First-principles data

GaZnAgS3 (space group Cm, #8) | r²SCAN + spin-orbit coupling | undoped Seebeck coefficient at 900 K in the density-of-states scattering model -688 uV/K
SrMgSi (space group Pnma), La on Sr's site, in the growth that favours it most | r²SCAN with HSE06 band edges | E_form (E_F at midgap) 0.12 eV
Sc3Zn3C (space group Fd-3m) | DFT-r2SCAN | Sc 3d orbital occupancy per atom 1.9 | E_F-referenced center of mass of the occupied Sc 3d partial DOS -1.86 eV | Zn 3d orbital occupancy per atom 9.9 | E_F-referenced center of mass of the occupied Zn 3d partial DOS -7.25 eV | C 2p orbital occupancy per atom 3.6 | E_F-referenced center of mass of the occupied C 2p partial DOS -2.45 eV
PtS (space group P42/m, #84) | HSE06 + spin-orbit coupling | σ/τ (undoped, 600 K) 8.7e-05 ×10¹⁸ per Ω m s | σ/τ (undoped, 900 K) 0.0081 ×10¹⁸ per Ω m s